Simulation summary

- orthorhombic PbSnS2 (space group #38), using the PbSnSe2 cell parameters: hybrid DFT (HSE06) (remark: doubtful) directionally averaged hole effective mass (harmonic mean) 0.311 m_e
- tetragonal ordered LuTa0.5Nb0.5O4 (space group #82): DFT (r2SCAN) directionally averaged hole effective mass (harmonic mean) 2.045 m_e, ω_max(Γ) of the simulation cell 816.1 cm⁻¹
- rhombohedral GdRhH6 (space group #166): hybrid DFT (HSE06) directionally averaged hole effective mass (harmonic mean) 0.241 m_e, polycrystalline shear modulus in the Voigt-Reuss-Hill approximation 49.77 GPa, Hill Young's modulus EH 123.3 GPa, elastic modulus C11 165.7 GPa, elastic modulus C12 41.74 GPa, elastic modulus C13 42.08 GPa
- orthorhombic Cd3SSeTe (space group #44): DFT-PBEsol directionally averaged hole effective mass (harmonic mean) 0.146 m_e
- tetragonal CsLiHgSe2 (space group #119): hybrid DFT (HSE06) directionally averaged hole effective mass (harmonic mean) 0.540 m_e
- BaCaTi2O6 (space group Amm2): DFT (r2SCAN) directionally averaged hole effective mass (harmonic mean) 1.309 m_e
- CsAuH2 (space group R-3m): DFT-PBEsol (remark: doubtful: it relaxed to a cell whose proportions differ from the given one's by over 8%) directionally averaged hole effective mass (harmonic mean) 1.043 m_e, polycrystalline shear modulus in the Voigt-Reuss-Hill approximation 1.52 GPa, Hill Young's modulus EH 4.29 GPa, elastic modulus C11 14.99 GPa, elastic modulus C12 9.37 GPa
- orthorhombic KNbO3 (space group #38), at a pressure of 10 GPa: DFT-PBEsol (remark: doubtful) directionally averaged hole effective mass (harmonic mean) 1.399 m_e
- tetragonal Li2BaGeO4 (space group #121): r2SCAN+D3(BJ)-ATM (remark: doubtful) directionally averaged hole effective mass (harmonic mean) 1.237 m_e
- Pb2Sn2HgS5 (space group Cm), +1.5% biaxial strain in the (001) plane: DFT (r2SCAN) (remark: doubtful) directionally averaged hole effective mass (harmonic mean) 0.365 m_e
- Ge7SSe5Te (space group R3m): DFT-PBEsol directionally averaged hole effective mass (harmonic mean) 0.252 m_e, polycrystalline shear modulus in the Voigt-Reuss-Hill approximation 32.81 GPa, Hill Young's modulus EH 80.38 GPa, elastic modulus C11 117.2 GPa, elastic modulus C12 25.70 GPa
- monoclinic C13H11Br2N2Sb (space group #8), +1.6% biaxial strain in (001), no Poisson relaxation: DFT-PBEsol (remark: doubtful) directionally averaged hole effective mass (harmonic mean) 8.030 m_e
- trigonal LiAg2TlSe2 (space group #164): DFT (r2SCAN) (remark: doubtful) directionally averaged hole effective mass (harmonic mean) 0.138 m_e
- monoclinic ordered Ba0.5Sr0.5PbSe2 (space group #10): DFT-PBEsol directionally averaged hole effective mass (harmonic mean) 0.318 m_e, polycrystalline shear modulus in the Voigt-Reuss-Hill approximation 25.66 GPa, Hill Young's modulus EH 65.28 GPa, Poisson's ratio (Voigt–Reuss–Hill average) 0.272, longitudinal acoustic velocity (polycrystalline average) 3.555 km s⁻¹
- orthorhombic AgCNSe (space group #58), biaxial ε∥ = -2.4%, (010) plane: DFT-PBEsol directionally averaged hole effective mass (harmonic mean) 0.642 m_e, strain-induced change in total energy 3.165 meV per atom, mean biaxial stress (tension positive) -0.893 GPa
- tetragonal In2S2Te (space group #109): DFT (LDA) (remark: doubtful) directionally averaged hole effective mass (harmonic mean) 0.490 m_e
- C20H10N2 (space group P-1): r2SCAN+D3(BJ) directionally averaged hole effective mass (harmonic mean) 2.988 m_e
- monoclinic InSbS (space group #12), two-dimensional crystal, 4-layer: r2SCAN+D4 directionally averaged hole effective mass (harmonic mean) 5.863 m_e
- cubic Ga2Si2O7 (space group #227): DFT-PBEsol (remark: doubtful) directionally averaged hole effective mass (harmonic mean) 1.481 m_e
- GePtO4 (space group I41md): DFT (r2SCAN) directionally averaged hole effective mass (harmonic mean) 1.836 m_e
- monoclinic LuLiSSe (space group #12): AM05 (remark: doubtful) directionally averaged hole effective mass (harmonic mean) 0.450 m_e
- tetragonal Ag3Zn2F7 (space group #139), at a pressure of 4 GPa: optB88-vdW directionally averaged hole effective mass (harmonic mean) 4.325 m_e
- Rb2MoOBr5 (space group I4mm): DFT (r2SCAN) directionally averaged hole effective mass (harmonic mean) 2.155 m_e, maximum local spin moment 0.478 μB
- monoclinic Ca2Ti2SnO8 (space group #12), +3% axial strain along [001] at fixed cross-section: DFT (r2SCAN) (remark: doubtful) directionally averaged hole effective mass (harmonic mean) 2.633 m_e